| Formula | Space group | System | Method | Result |
|---|---|---|---|---|
| YMo₆Se₄S₄ | P1 | - | r2SCAN | energy above the hull (EAH) 0.0 meV per atom; cohesion energy 4.95 eV/atom; Fermi-level density of states 0.50 per eV per atom; unrenormalized Sommerfeld coefficient γ_0 17.8 mJ/(mol K²); ρ_calc 6.20 g/cm³ |
| V₂CrZn | P4/mmm | - | r2SCAN | cohesion energy 3.56 eV/atom; Fermi-level density of states 0.26 per eV per atom; unrenormalized Sommerfeld coefficient γ_0 2.44 mJ/(mol K²); ρ_calc 7.04 g/cm³ |
| TaNbMo₂ | Pmmm | biaxial ε_∥ = -1%, (010) plane | PBEsol+DMFT | γ_el 6.088 mJ/(mol K²) |
| Am2VO4 | I4/mmm | - | r2SCAN+U | energy above the hull (EAH) 18 meV per atom; Fermi-level density of states 0.17 per eV per atom; unrenormalized Sommerfeld coefficient γ_0 2.73 mJ/(mol K²); ρ_calc 10.86 g/cm³; SOC-corrected formation energy -2.968 eV/atom |
| SrRhAs | I4₁md | - | r2SCAN | energy above the hull (EAH) 45 meV per atom; cohesion energy 4.32 eV/atom; Fermi-level density of states 0.56 per eV per atom; unrenormalized Sommerfeld coefficient γ_0 3.93 mJ/(mol K²); ρ_calc 6.48 g/cm³ |
| CaCoTeO6 | C2 | - | r2SCAN+U | heat capacity at constant volume (50 K) 18.0 J/(mol K); heat capacity at constant volume (100 K) 56.7 J/(mol K); heat capacity at constant volume (200 K) 120.6 J/(mol K); heat capacity at constant volume (298 K) 161.1 J/(mol K); heat capacity at constant volume (600 K) 204.3 J/(mol K); heat capacity at constant volume (1000 K) 216.9 J/(mol K) |
| NbVNi₃ | Cmcm | - | r2SCAN | energy above the hull (EAH) 88 meV per atom; cohesion energy 5.17 eV/atom; Fermi-level density of states 0.91 per eV per atom; unrenormalized Sommerfeld coefficient γ_0 10.75 mJ/(mol K²); ρ_calc 8.52 g/cm³ |
| Ti₉Cd₂Tl₂Al₂C₅ | R3m | - | r2SCAN+rVV10, harmonic, at constant volume | molar heat capacity at constant volume at 298 K (harmonic, r²SCAN) 400 J/(mol K) |